{"formula": "cubic Ba2FeSbO6", "sg": "Fm-3m, #225", "xc": "r2SCAN", "remark": "not the ground state", "cell volume (40 atoms) [Å³]": 533.6}